Calculated properties

| Compound | Symmetry | Case | Functional | Remark | Result |
|---|---|---|---|---|---|
| Nb14MoZn | P4/mmm | - | r²SCAN | - | Nb 4d orbital occupancy per atom 4.3; barycentre of the filled part of the Nb 4d band referenced to the Fermi energy -1.79 eV; Mo 4d orbital occupancy per atom 5.2; barycentre of the filled part of the Mo 4d band referenced to the Fermi energy -2.04 eV; Zn 3d orbital occupancy per atom 9.9; barycentre of the filled part of the Zn 3d band referenced to the Fermi energy -7.19 eV |
| BN | F-43m | Mg on B's site next to Si on B's site | r²SCAN | - | relative energy of the most stable configuration found at 3.61 Å separation (q = 0, closest pair set to zero) 0.19 eV |
| dibismuth tricarbonate | I213 | - | r²SCAN | - | high-frequency relative permittivity 3.36; index of refraction (n) 1.83; birefringence 0.000; below-gap reflectance 0.086; electronic polarizability α_e 21.9 Å³ per formula unit; wavenumber of the highest-lying longitudinal polar phonon 1526 cm⁻¹ |
| AgAl7 | Fm-3m | - | EAM (force field) | - | lowest zone-center optical phonon frequency (negative if imaginary) 85.50 cm⁻¹ |
| Ag8Se2S | Cm | - | r²SCAN | - | E_above_hull 83 meV/atom; cohesive energy of the solid 2.84 eV per atom; volumetric mass density 8.11 g/cm^3 |
| Ba2Pd5Pt5 | Pmmm | - | r²SCAN | - | DOS at the Fermi level (SOC included) 0.66 per eV per atom |
| VRhAu | Cmcm | - | r²SCAN | - | optical dielectric constant (real part, 633 nm) 1.6; imaginary part of the dielectric function at 633 nm 37 |
| AlInP2(100) [zincblende (110)]/InGaP2(112) [zincblende (110)], lattice match 3 | - | - | r2SCAN+rVV10 | not checked against measurements | valence band offset ΔE_v (positive if lower in the substrate) -0.22 eV; conduction band offset ΔE_c (positive if lower in the substrate) 0.20 eV |